{"formula": "K2PdSe2", "sg": "Immm", "case": "CB electrons", "xc": "r2SCAN with spin–orbit coupling", "remark": "The undoped crystal's own electrons and holes change the coefficient by 10 μV/K or more up to 10¹⁸ per cm³ at 900 K, and the second set's often at heavier doping and lower temperature too. Those values hang on the gap, and on giving electrons and holes the same relaxation time. r2SCAN usually makes a gap too narrow. HSE06 gives these bands a gap of 1.62 eV", "highest power factor over relaxation time (300 K) [×10¹⁰ W/(m K² s)]": 24, "highest power factor over relaxation time (600 K) [×10¹⁰ W/(m K² s)]": 47, "highest power factor over relaxation time (900 K) [×10¹⁰ W/(m K² s)]": 68}
{"formula": "Cs2NaAl3F12", "sg": "R-3m", "case": "electrons", "xc": "HSE06 with spin–orbit coupling", "highest power factor over relaxation time (300 K) [×10¹⁰ W/(m K² s)]": 2.9, "highest power factor over relaxation time (600 K) [×10¹⁰ W/(m K² s)]": 8.2, "highest power factor over relaxation time (900 K) [×10¹⁰ W/(m K² s)]": 15}
{"formula": "In7Pt3", "sg": "Im-3m", "case": "p-type conduction", "xc": "r2SCAN with spin–orbit coupling", "remark": "The undoped crystal's own electrons and holes change the coefficient by 10 μV/K or more up to 10²¹ per cm³ at 300 K, up to 10²¹ at 600 K and up to 10²¹ at 900 K, and the second set's often at heavier doping and lower temperature too. Those values, of which some even have their sign reversed, hang on the overlap, and on giving electrons and holes the same relaxation time. HSE06 gives these bands no gap", "highest power factor over relaxation time (300 K) [×10¹⁰ W/(m K² s)]": 0.0092}
{"formula": "CaO6PdTe", "sg": "P-31c", "case": "p-type conduction", "xc": "r2SCAN with spin–orbit coupling", "remark": "The holes are so heavy that they may hop rather than move in bands, which the calculation assumes", "highest power factor over relaxation time (600 K) [×10¹⁰ W/(m K² s)]": 18, "highest power factor over relaxation time (900 K) [×10¹⁰ W/(m K² s)]": 18}
{"formula": "La2Ti2O5S2", "sg": "I4/mmm", "case": "electrons", "xc": "r2SCAN with spin–orbit coupling", "remark": "The undoped crystal's own electrons and holes change the coefficient by 10 μV/K or more up to 10¹⁸ per cm³ at 900 K, and the second set's often at heavier doping and lower temperature too. Those values hang on the gap, and on giving electrons and holes the same relaxation time. r2SCAN usually makes a gap too narrow. HSE06 gives these bands a gap of 1.98 eV", "highest power factor over relaxation time (300 K) [×10¹⁰ W/(m K² s)]": 9.4, "highest power factor over relaxation time (600 K) [×10¹⁰ W/(m K² s)]": 18, "highest power factor over relaxation time (900 K) [×10¹⁰ W/(m K² s)]": 26}
{"formula": "Ag2GeSTe2", "sg": "Cmc21", "case": "p-type conduction", "xc": "HSE06 with spin–orbit coupling", "highest power factor over relaxation time (with a coefficient of at least 100 microvolt per K, 300 K) [×10¹⁰ W/(m K² s)]": 6.5}
{"formula": "CLaO", "sg": "C2/m", "case": "p-type conduction", "xc": "HSE06 with spin–orbit coupling", "highest power factor over relaxation time (300 K) [×10¹⁰ W/(m K² s)]": 12, "highest power factor over relaxation time (600 K) [×10¹⁰ W/(m K² s)]": 27, "highest power factor over relaxation time (900 K) [×10¹⁰ W/(m K² s)]": 39}
{"formula": "anatase O2Ti", "case": "CB electrons", "xc": "HSE06 with spin–orbit coupling", "highest power factor over relaxation time (300 K) [×10¹⁰ W/(m K² s)]": 5.4, "highest power factor over relaxation time (600 K) [×10¹⁰ W/(m K² s)]": 15, "highest power factor over relaxation time (900 K) [×10¹⁰ W/(m K² s)]": 25}
{"formula": "LiCa4B3N6", "sg": "Im-3m", "case": "holes", "xc": "HSE06 with spin–orbit coupling", "highest power factor over relaxation time (300 K) [×10¹⁰ W/(m K² s)]": 11, "highest power factor over relaxation time (600 K) [×10¹⁰ W/(m K² s)]": 30, "highest power factor over relaxation time (900 K) [×10¹⁰ W/(m K² s)]": 51}
{"formula": "LaNbO6Ti", "sg": "C2", "case": "CB electrons", "xc": "r2SCAN with spin–orbit coupling", "remark": "The electrons are so heavy that they may hop rather than move in bands, which the calculation assumes", "highest power factor over relaxation time (300 K) [×10¹⁰ W/(m K² s)]": 8.6, "highest power factor over relaxation time (600 K) [×10¹⁰ W/(m K² s)]": 12, "highest power factor over relaxation time (900 K) [×10¹⁰ W/(m K² s)]": 12}
{"formula": "trigonal F6Li2Zr", "case": "CB electrons", "xc": "r2SCAN with spin–orbit coupling", "remark": "The electrons are so heavy that they may hop rather than move in bands, which the calculation assumes", "highest power factor over relaxation time (300 K) [×10¹⁰ W/(m K² s)]": 12, "highest power factor over relaxation time (600 K) [×10¹⁰ W/(m K² s)]": 12, "highest power factor over relaxation time (900 K) [×10¹⁰ W/(m K² s)]": 9.8}
{"formula": "NaInSe2", "sg": "R-3m", "case": "holes", "xc": "HSE06 with spin–orbit coupling", "highest power factor over relaxation time (300 K) [×10¹⁰ W/(m K² s)]": 35, "highest power factor over relaxation time (600 K) [×10¹⁰ W/(m K² s)]": 69, "highest power factor over relaxation time (900 K) [×10¹⁰ W/(m K² s)]": 99}
{"formula": "TiSn4O10", "sg": "P-1", "case": "holes", "xc": "HSE06 with spin–orbit coupling", "highest power factor over relaxation time (300 K) [×10¹⁰ W/(m K² s)]": 4.2, "highest power factor over relaxation time (600 K) [×10¹⁰ W/(m K² s)]": 10, "highest power factor over relaxation time (900 K) [×10¹⁰ W/(m K² s)]": 16}
{"formula": "MgZnO2", "sg": "Pmc21", "case": "holes", "xc": "r2SCAN with spin–orbit coupling", "highest power factor over relaxation time (300 K) [×10¹⁰ W/(m K² s)]": 16, "highest power factor over relaxation time (600 K) [×10¹⁰ W/(m K² s)]": 36, "highest power factor over relaxation time (900 K) [×10¹⁰ W/(m K² s)]": 48}
{"formula": "BaBi2CaMg", "sg": "Cmc21", "case": "p-type conduction", "xc": "r2SCAN with spin–orbit coupling", "remark": "The undoped crystal's own electrons and holes change the coefficient by 10 μV/K or more up to 10¹⁸ per cm³ at 300 K, up to 10¹⁹ at 600 K and up to 10²⁰ at 900 K, and the second set's often at heavier doping and lower temperature too. Those values, of which some even have their sign reversed, hang on the gap, and on giving electrons and holes the same relaxation time. r2SCAN usually makes a gap too narrow. HSE06 gives these bands a gap of 0.11 eV", "highest power factor over relaxation time (with a coefficient of at least 100 microvolt per K, 300 K) [×10¹⁰ W/(m K² s)]": 1.8, "highest power factor over relaxation time (with a coefficient of at least 100 microvolt per K, 600 K) [×10¹⁰ W/(m K² s)]": 5.9, "highest power factor over relaxation time (with a coefficient of at least 100 microvolt per K, 900 K) [×10¹⁰ W/(m K² s)]": 14}
{"formula": "Sr5(PO4)3F", "sg": "P63/m", "case": "holes", "xc": "r2SCAN with spin–orbit coupling", "remark": "The holes are so heavy that they may hop rather than move in bands, which the calculation assumes", "highest power factor over relaxation time (300 K) [×10¹⁰ W/(m K² s)]": 4.6, "highest power factor over relaxation time (600 K) [×10¹⁰ W/(m K² s)]": 5.2, "highest power factor over relaxation time (900 K) [×10¹⁰ W/(m K² s)]": 4.8}